First-principles data

DFT (r2SCAN) run on Ruddlesden–Popper Ba3Zr2O7, Zn_i center (remark: may include the filling of a band) finished: binding energy (BE) of one additional Zn atom = -5.89 eV, single-Zn insertion potential = -2.95 V